DFT results

Formula  Space group  Functional  Result
GaB₃N₂P₂  #8  r2SCAN+D3(BJ)  unit cell volume 194.8 Å³; number of formula units Z 2; volume per atom 12.18 Å³
wolframite-type MgMoO₄  -  r2SCAN+rVV10  unit cell volume 129.2 Å³; number of atoms in the cell 12
ScBeAlSi₂  #156  r2SCAN meta-GGA  unit cell volume 85.90 Å³; number of formula units Z 1
olivine-type LiScSiO₄  -  HSE06 hybrid DFT  unit cell volume (28 atoms) 299.0 Å³; volume per atom 10.68 Å³